{"formula": "tetragonal Al₃AgAs₂Te₂", "sg": "P-4m2", "xc": "a search for surface states (r²SCAN+rVV10)", "semilocal-DFT surface bandgap [eV]": 1.12}